First-principles data

## TiTaMn₂ in Fm3̄m
DFT (r2SCAN) results
log moment slope with log volume: 5.82
hydrostatic bulk modulus: 204 GPa